{"formula": "Mn2BiSe", "sg": "C2/m", "xc": "DFT-HSE06", "cell volume [Å³]": 183.7, "number of atoms in the cell": 8}
{"formula": "B3N2As", "sg": "I-4m2", "xc": "DFT-PBEsol", "cell volume (12 atoms) [Å³]": 97.16}